Simulation summary

Formula; Space group; Functional; Result
Y2Se3; #70; r²SCAN+rVV10; static dielectric constant for point-charge screening 14.8
Pd2SrSiP; #107; r2SCAN; lowest zone-center optical phonon frequency (negative if imaginary) 94.58 cm^-1